Calculated properties

Na6BiP (P-6m2), 1 + 1 superlattice by HSE06+D3(BJ) => computed band gap 0.36 eV